Within r2SCAN+U, zinc manganite (I4_1/amd) (at 300 K) is found to have a frequency at which the normalised accumulated lattice thermal conductivity for 100 nm crystallites reaches 50% of 98 cm-1 and a frequency at which the normalised accumulated lattice thermal conductivity for 100 nm crystallites reaches 90% of 330 cm-1.
Within r2SCAN+U, SrCaVF6 (P-31c) (at 300 K) is found to have a frequency at which the normalised accumulated lattice thermal conductivity for 100 nm crystallites reaches 50% of 52 cm-1 and a frequency at which the normalised accumulated lattice thermal conductivity for 100 nm crystallites reaches 90% of 150 cm-1.
Tb3ReO7 (Amm2) (at 300 K) was studied in r2SCAN, where its frequency at which the normalised accumulated lattice thermal conductivity for 100 nm crystallites reaches 50% equals 59 cm-1 and its frequency at which the normalised accumulated lattice thermal conductivity for 100 nm crystallites reaches 90% equals 210 cm-1.
Within r2SCAN, SnN2 (Pa-3) (at 300 K) is found to have a frequency at which the normalised accumulated lattice thermal conductivity for 100 nm crystallites reaches 50% of 141 cm-1 and a frequency at which the normalised accumulated lattice thermal conductivity for 100 nm crystallites reaches 90% of 239 cm-1.
Ge2SiSe4 (P21/c) (at 300 K) was studied in r2SCAN+rVV10, where its frequency at which the normalised accumulated lattice thermal conductivity for 100 nm crystallites reaches 50% equals 26 cm-1 and its frequency at which the normalised accumulated lattice thermal conductivity for 100 nm crystallites reaches 90% equals 66 cm-1.
potassium barium phosphate (Pnma) (at 300 K) was studied in r2SCAN, where its frequency at which the normalised accumulated lattice thermal conductivity for 100 nm crystallites reaches 50% equals 52 cm-1 and its frequency at which the normalised accumulated lattice thermal conductivity for 100 nm crystallites reaches 90% equals 194 cm-1.
Ba2MgBi2 (Cmc2_1) (at 600 K) was studied in r2SCAN+rVV10, where its frequency at which the normalised accumulated lattice thermal conductivity for 100 nm crystallites reaches 50% equals 32 cm-1 and its frequency at which the normalised accumulated lattice thermal conductivity for 100 nm crystallites reaches 90% equals 69 cm-1.
MnAl2TiO6 (R3) (at 300 K) was studied in r2SCAN+U, where its frequency at which the normalised accumulated lattice thermal conductivity for 100 nm crystallites reaches 50% equals 113 cm-1 and its frequency at which the normalised accumulated lattice thermal conductivity for 100 nm crystallites reaches 90% equals 314 cm-1.
Within r2SCAN+U, Ca3Mn2Si3O12 (I4_1/a) (at 600 K) is found to have a frequency at which the normalised accumulated lattice thermal conductivity for 100 nm crystallites reaches 50% of 91 cm-1 and a frequency at which the normalised accumulated lattice thermal conductivity for 100 nm crystallites reaches 90% of 364 cm-1.
TlRe3Se4Cl2 (P-1) (at 600 K) was studied in r2SCAN+rVV10, where its frequency at which the normalised accumulated lattice thermal conductivity for 100 nm crystallites reaches 50% equals 25 cm-1 and its frequency at which the normalised accumulated lattice thermal conductivity for 100 nm crystallites reaches 90% equals 187 cm-1.
Within r2SCAN, half-Heusler TbNiSb (F-43m) (at 600 K) is found to have a frequency at which the normalised accumulated lattice thermal conductivity for 100 nm crystallites reaches 50% of 82 cm-1 and a frequency at which the normalised accumulated lattice thermal conductivity for 100 nm crystallites reaches 90% of 143 cm-1.
Ba2ZnAsN (P2_1/m) (at 300 K) was studied in r2SCAN+rVV10, where its frequency at which the normalised accumulated lattice thermal conductivity for 100 nm crystallites reaches 50% equals 53 cm-1 and its frequency at which the normalised accumulated lattice thermal conductivity for 100 nm crystallites reaches 90% equals 136 cm-1.